1. GePt2SiTi2 (space group No. 115): DFT (r2SCAN) total spin moment 0.00 μB per formula unit
2. Nb2WAu2 (space group I4/mmm): DFT (r2SCAN) net moment 0.00 μB per formula unit
3. IrCu3Al4 (space group P4/mmm): DFT (r2SCAN) magnetic moment 0.00 μB/formula unit
4. GeO5Zn3 (space group No. 31): DFT (r2SCAN) magnetic moment 0.00 μB per formula unit
5. BaPt (space group Pnma): DFT (r2SCAN) total magnetic moment per formula unit 0.00 μB
6. Li3La3Zn2Ge4 (lithium lanthanum zinc germanide) (space group No. 164): DFT (r2SCAN) magnetic moment 0.00 μB per formula unit
7. Ce3Ga3Ge2O10S3 (space group No. 190): revPBE+D3 total spin moment 2.00 μB per formula unit
8. AgMn2InTe4 (silver manganese indium telluride) (space group No. 121): r2SCAN+rVV10 net moment 0.00 μB/formula unit
9. Rb2LaGdO4 (rubidium lanthanum gadolinium oxide) (space group No. 164): DFT (r2SCAN) magnetic moment per formula unit 0.00 μB
10. Co3NiAl4 (space group Im-3m): DFT-PBE (remark: another spin order may be lower) net magnetic moment 0.81 μB per formula unit
11. Hf2ZrVO8 (hafnium zirconium vanadium oxide) (space group No. 111): DFT (r2SCAN) (remark: another spin order may be lower) net moment 1.00 μB/formula unit
12. PuPdAs (plutonium palladium arsenide) (space group No. 194): DFT (r2SCAN) net magnetic moment 0.00 μB/formula unit